crystal & symmetry & case & functional & result & measured \\
\hline
F5 Fe2 H1 O1 & C2, #5 & - & r²SCAN+U & density 3.77 g/cm³; energy above competing phases -4 meV/atom & - \\
K2NiO2 & R-3m & - & DFT (r2SCAN) & density 2.33 g/cm³; cohesive energy 3.69 eV/atom & - \\
O4 Pb1 S1 & Pmn2$_1$, #31 & - & DFT (PBE) & density 5.307 g/cm³; mean distance to the nearest neighbour 1.664 Å; lattice constant a 7.436 Å; lattice constant b 5.049 Å; lattice constant c 5.054 Å; mean distance from the Pb site to its 6 nearest neighbours 2.647 Å & O4 Pb1 S1 (anglesite, Pnma): density = 6.2 g/cm³ \\
Bi2 Li3 Na1 Pt2 & I$\bar{4}$2d, #122 & - & DFT (r2SCAN) & density 9.78 g/cm³; cohesive energy 3.21 eV/atom; states at Fermi level 0.31 per eV per atom & - \\
HfTaRu2 & Fm-3m & - & DFT (r2SCAN) & density 14.37 g/cm³; cohesive energy 7.32 eV/atom; states at Fermi level 0.762 per eV per atom & - \\
Fe1 K4 Mg1 Se4 & I222, #23 & - & DFT (r2SCAN) & density 3.04 g/cm³; energy above competing phases 31 meV/atom; cohesive energy 3.22 eV/atom & - \\
ZnSnSb2 & I-42d & - & DFT (PBE) & density 5.43 g/cm³; energy above competing phases -30 meV/atom; cohesive energy 2.48 eV/atom; states at Fermi level 0.01 per eV per atom & density = 5.752 g/cm³ (chalcopyrite, X-ray) \\
F7 Rb1 Te1 & R3m, #160 & - & DFT (PBE) & density 2.23 g/cm³; energy above competing phases 16 meV/atom; cohesive energy 3.38 eV/atom & - \\
Cs1 O2 Tl1 & R$\bar{3}$m, #166 & - & DFT (r2SCAN) & density 8.37 g/cm³; energy above competing phases 26 meV/atom; cohesive energy 3.16 eV/atom & - \\
In1 K2 Na1 P2 & Ibam, #72 & - & r²SCAN+rVV10 & density 2.86 g/cm³; energy above competing phases -54 meV/atom; cohesive energy 2.70 eV/atom & In1 K2 Na1 P2 (phase not stated): density = 2.813 g/cm³ (orthorhombic, X-ray density) \\
Cu1 N2 O6 & Cmce, #64 & - & r²SCAN+rVV10 & density 2.20 g/cm³; energy above competing phases 56 meV/atom; cohesive energy 3.78 eV/atom & - \\
Co8 Si3 Ta3 & Fm$\bar{3}$m, #225 & spin polarization neglected & DFT (r2SCAN) & density 10.97 g/cm³; cohesive energy 5.76 eV/atom; states at Fermi level 0.962 per eV per atom & - \\
Ba1 In1 Li1 Sb2 & I$\bar{4}$m2, #119 & - & DFT (r2SCAN) & density 5.51 g/cm³; energy above competing phases -27 meV/atom; cohesive energy 3.06 eV/atom & - \\
Ag1 S6 Sc1 Sn2 & C2/m, #12 & - & DFT (r2SCAN) & density 4.31 g/cm³; energy above competing phases 103 meV/atom; cohesive energy 3.89 eV/atom; states at Fermi level 0.04 per eV per atom & - \\
Ag1 Pt1 Sc2 & Fm$\bar{3}$m, #225 & - & DFT (PBEsol) & density 8.99 g/cm³; states at Fermi level 0.70 per eV per atom & - \\
Cu1 Ti2 V3 & R$\bar{3}$m, #166 & - & DFT (PBEsol) & density 6.17 g/cm³; states at Fermi level 1.12 per eV per atom & - \\